First-principles data

At the r2SCAN meta-GGA level, Zn7W3O13 [P1, No. 1] (nonmagnetic calculation) shows a calculated band gap of 0.77 eV.
At the r2SCAN meta-GGA level, Ca2LaZn3 [Cmmm, No. 65] shows a Fermi-level DOS projected onto Ca 3d orbitals (per eV per Ca atom) of 0.50, a Fermi-level DOS projected onto La 5d orbitals (per eV per La atom) of 1.17, a Fermi-level DOS projected onto La 4f orbitals (per eV per La atom) of 0.16 and a Fermi-level DOS projected onto Zn 3d orbitals (per eV per Zn atom) of 0.007.